Calculated properties

ScRhCoSi2 (space group C2) was studied in r²SCAN, where its volume of the unit cell equals 433.6 Å³, its number of atoms in the cell equals 30 and its volume per atom equals 14.45 Å³. ordered Al0.6Ga0.4As0.6Sb0.4 (space group R3m) was studied in GGA-PBE, where its volume of the unit cell (hexagonal axes, 30 atoms) equals 783.8 Å³ and its volume per atom equals 26.13 Å³. Within HSEsol, Li3TaZn2As4 (space group I-42m) is found to have a volume of the unit cell of 396.4 Å³ and a number of atoms in the cell of 20. Within PET-MAD-S 1.6 (machine-learned potential), ZrAs2 (space group Pnma) is found to have a volume of the unit cell of 231.5 Å³, a number of formula units Z of 4 and a volume per atom of 19.29 Å³. LaScSe3 (space group Pnma) was studied in r2SCAN+rVV10, where its volume of the unit cell equals 512.4 Å³, its number of atoms in the cell equals 20 and its volume per atom equals 25.62 Å³. ordered Sn0.75Ge0.25Te0.75Se0.25 (space group R3m) was studied in PET-OMat-S (machine-learned potential), where its volume of the unit cell (hexagonal axes, 24 atoms) equals 758.3 Å³. Rb2KHg2Cl7 (space group I4/mmm) was studied in r2SCAN+rVV10, where its volume of the unit cell (24 atoms) equals 722.6 Å³ and its volume per atom equals 30.11 Å³. Rb3Ga13As10 (space group Pm-3) was studied in r2SCAN+rVV10, where its volume of the unit cell (52 atoms) equals 1239 Å³ and its volume per atom equals 23.82 Å³. MnIrCoSi (space group Imm2) was studied in GGA-PBEsol, where its volume of the unit cell equals 97.11 Å³, its number of formula units Z equals 2 and its volume per atom equals 12.14 Å³. Within GGA-PBEsol, CuBi (space group P63/mmc) is found to have a volume of the unit cell (4 atoms) of 83.15 Å³. CsBrF2 (space group Pnnm) was studied in r²SCAN, where its volume of the unit cell equals 222.3 Å³ and its number of atoms in the cell equals 8. ordered In1.5Ga0.5O3 (space group R3) was studied in MACE-MPA-0 (machine-learned potential), where its volume of the unit cell (hexagonal axes) equals 370.1 Å³ and its number of atoms in the cell equals 30. ZrS2 (space group Pca21) was studied in PET-OMat-S (machine-learned potential), where its volume of the unit cell (12 atoms) equals 243.8 Å³. Ti5Mo3 (space group P4/mmm) was studied in r²SCAN, where its volume of the unit cell equals 130.2 Å³ and its number of formula units Z equals 1. Within GGA-PBE, BaCuOF (space group P4/nmm) is found to have a volume of the unit cell (8 atoms) of 128.1 Å³. Heusler LiAg2In (space group Fm-3m) was studied in r²SCAN, where its volume of the unit cell (Z = 4) equals 283.7 Å³. Within r²SCAN, Ni7ZnP2 (space group I4/mmm) is found to have a volume of the unit cell (20 atoms) of 227.6 Å³ and a volume per atom of 11.38 Å³. Al3Te2S (space group P-3m1) was studied in SevenNet-l3i5 (machine-learned potential), where its volume of the unit cell (6 atoms) equals 130.8 Å³. Within r²SCAN, BiVO4 (space group P-43m) is found to have a volume of the unit cell of 410.6 Å³ and a number of formula units Z of 4. Within r²SCAN, CaRh3P2 (space group C2/m) is found to have a volume of the unit cell of 555.1 Å³ and a number of atoms in the cell of 36. Within optB88-vdW, half-Heusler TiCoSb is found to have a volume of the unit cell of 204.0 Å³, a number of atoms in the cell of 12 and a volume per atom of 17.00 Å³. BaIr2GaSn (space group P4/nmm) was studied in r²SCAN, where its volume of the unit cell equals 217.4 Å³ and its number of atoms in the cell equals 10. Within r²SCAN, CaMn2GeN4 (space group P21/c) is found to have a volume of the unit cell (32 atoms) of 361.9 Å³ and a volume per atom of 11.31 Å³. Al2Ga2N2PAs (space group Fmm2) was studied in r²SCAN, where its volume of the unit cell (32 atoms) equals 498.3 Å³.